{"compound": "HgPt2Sb", "space_group": "Pbcm", "method": "r2SCAN", "plasma energy in r2SCAN [eV]": 4.74, "resistivity at 300 K of a square wire 8 nm wide in r2SCAN [μΩ cm]": 34.0, "phonon-limited resistivity at 77 K by Ziman's formula [μΩ cm]": 3.54, "Drude lifetime of the electrons at 300 K in r2SCAN [fs]": 12.8, "rise of the phonon-limited resistivity with temperature at 300 K in r2SCAN [% per K]": 0.345, "ratio of the highest to the lowest resistivity by direction in r2SCAN": 1.51}
{"compound": "Ti6Si2B", "space_group": "P-62m", "method": "r2SCAN", "plasma energy in r2SCAN [eV]": 2.99, "resistivity at 300 K of a square wire 8 nm wide in r2SCAN [μΩ cm]": 18.7, "phonon-limited resistivity at 77 K by Ziman's formula in r2SCAN [μΩ cm]": 2.29, "Drude lifetime of the electrons at 300 K in r2SCAN [fs]": 19.6, "rise of the phonon-limited resistivity with temperature at 300 K [% per K]": 0.415, "ratio of the highest to the lowest resistivity by direction in r2SCAN": 4.97}
{"compound": "Al2Sr3Si2", "space_group": "Immm", "method": "r2SCAN", "plasma energy in r2SCAN [eV]": 2.34, "resistivity at 300 K of a square wire 8 nm wide in r2SCAN [μΩ cm]": 48.7, "phonon-limited resistivity at 77 K by Ziman's formula in r2SCAN [μΩ cm]": 7.81, "Drude lifetime of the electrons at 300 K in r2SCAN [fs]": 16.0, "rise of the phonon-limited resistivity with temperature at 300 K [% per K]": 0.372, "ratio of the highest to the lowest resistivity by direction in r2SCAN": 16.85}
{"compound": "Th3B2C3", "space_group": "P2/m", "method": "r2SCAN", "plasma energy in r2SCAN [eV]": 3.46, "resistivity at 300 K of a square wire 8 nm wide in r2SCAN [μΩ cm]": 46.2, "phonon-limited resistivity at 77 K by Ziman's formula in r2SCAN [μΩ cm]": 6.61, "Drude lifetime of the electrons at 300 K in r2SCAN [fs]": 8.3, "rise of the phonon-limited resistivity with temperature at 300 K [% per K]": 0.404, "ratio of the highest to the lowest resistivity by direction in r2SCAN": 4.87}
{"compound": "CdAgPt2", "space_group": "I4/mmm", "system": "spin-orbit: if heavy", "method": "the bands' velocities (r2SCAN, with PBEsol's spin-orbit correction)", "plasma energy in r2SCAN [eV]": 6.50}